Computed values

compound & symmetry & theory & result \\
\hline
palladium platinum antimonide Pd3PtSb & No. 12 & r²SCAN & interband ε2 at 3 eV 11; interband ε2 at 5 eV 6.5 \\
YPd2Zn & P63/mmc & r²SCAN & interband ε2 at 3 eV 10; interband ε2 at 5 eV 5.8 \\
yttrium rhodium germanide Y2Rh4Ge3 & No. 64 & r²SCAN & interband ε2 at 3 eV 13; interband ε2 at 5 eV 8.2 \\
Ce3Al intermetallic & No. 194 & r²SCAN & interband ε2 at 3 eV 16; interband ε2 at 5 eV 5.5 \\
scandium arsenide Sc3As2 & No. 62 & r²SCAN & interband ε2 at 0.5 eV 56; interband ε2 at 0.75 eV 30; interband ε2 at 1 eV 19; interband ε2 at 1.25 eV 14; interband ε2 at 1.5 eV 11; interband ε2 at 2 eV 6.2 \\
Cu4Au5Ga2 & C2/m & r²SCAN & interband ε2 at 3 eV 9.6; interband ε2 at 5 eV 5.3 \\
lanthanum platinum aluminum germanide La2PtAl6Ge4 & No. 166 & r²SCAN & interband ε2 at 3 eV 16; interband ε2 at 5 eV 11 \\
CaAu2AlSi & I-4m2 & r²SCAN & interband ε2 at 3 eV 11; interband ε2 at 5 eV 5.2 \\
Sc4SbN2S & No. 187 & r²SCAN & interband ε2 at 3 eV 7.2; interband ε2 at 5 eV 7.5 \\
thallium gold selenide TlAuSe & No. 74 & r2SCAN+rVV10 & interband ε2 at 3 eV 15; interband ε2 at 5 eV 7.6 \\
Hf3Rh2Pd2 intermetallic & No. 12 & r²SCAN & interband ε2 at 3 eV 18; interband ε2 at 5 eV 14 \\
strontium palladium germanide Sr2Pd6Ge & No. 12 & r²SCAN & interband ε2 at 0.5 eV 58; interband ε2 at 0.75 eV 55; interband ε2 at 1 eV 34; interband ε2 at 1.25 eV 29; interband ε2 at 1.5 eV 21; interband ε2 at 2 eV 15 \\